Calculations on the NiAu4Cu5 (110) surface (P4/mmm, no. 123) (6.2 Å thin film) with r2SCAN yield a vacuum work function of 4.9 eV.

With r2SCAN, we obtain for Sc3Cu3GeSi2 (P-62m, no. 189) a temperature coefficient of resistivity at room temperature of 0.39 % per K, a 77 K resistivity of 3.6 μΩ cm, a 8 nm wire resistivity at room temperature along the best of three axes of 36 μΩ cm, an electronic mean free path λ at room temperature weighted by contribution to the current of 16 nm, a Drude relaxation time at room temperature of 35 fs and an electronic part of the thermal conductivity at room temperature derived from the electrical resistivity via the W–F law of 25 W m⁻¹ K⁻¹.

Calculations on K2LiGaF6 (Fm-3m, no. 225) with r2SCAN yield a calculated energy gap of 7.6 eV.

Calculations on mobile electrons in LaAl3(BO3)4 (R32, no. 155) with HSE06 with spin–orbit coupling yield a max. power factor/τ (T = 300 K) of 11 ×10¹⁰ W/(m K² s), a max. power factor/τ (T = 600 K) of 23 ×10¹⁰ W/(m K² s) and a max. power factor/τ (T = 900 K) of 27 ×10¹⁰ W/(m K² s).

Calculations on NiPd5Au2 (Pbam, no. 55) with r2SCAN yield an avg. Bader vol. (Ni) of 11.2 Å^3, an avg. Bader vol. (Pd) of 15.1 Å^3 and an avg. Bader vol. (Au) of 17.3 Å^3.

Calculations on Zn on the Sc site (ZnSc) in discandium trisulfide (C2/m, no. 12) (Wyckoff position 4g (0, 0.33, 0), chemical potential limit giving the lowest defect formation energy) with r2SCAN with HSE06 band edges (remark: further charges may be stable) yield an E_form at the VBM (q = +1) of 1.53 eV and an E_form at the VBM (q = -1) of 2.12 eV.

Calculations on a Si vacancy (VSi) in BaSi7N10 (Pc, no. 7) (Wyckoff 2a (0.42, 0.03, 0.34), at the chemical potential limit that most favors the defect) with r2SCAN with HSE06 band edges (remark: further charges may be stable) yield a defect formation energy at mid-gap of 6.48 eV.

With r2SCAN, we obtain for Cs2Ga3 (I4/mmm, no. 139) an E_form of -0.2 eV atom⁻¹.